Computed values

Within r2SCAN + spin-orbit coupling, holes in RhBr3 [C2/m] (remark: The undoped crystal's own electrons and holes change the coefficient by 10 μV/K or more up to 10¹⁸ per cm³ at 900 K, and the second set's often at heavier doping and lower temperature too. Those values hang on the gap, and on giving electrons and holes the same relaxation time. r2SCAN usually makes a gap too narrow. HSE06 gives these bands a gap of 2.49 eV) is found to have a Seebeck coefficient α for a doping density of 1e+18/cm³ at 900 K of 730 μV K⁻¹, a Seebeck coefficient α for a doping density of 1e+19/cm³ at 900 K of 600 μV K⁻¹, a Seebeck coefficient α for a doping density of 1e+20/cm³ at 900 K of 403 μV K⁻¹ and a Seebeck coefficient α for a doping density of 1e+21/cm³ at 900 K of 205 μV K⁻¹.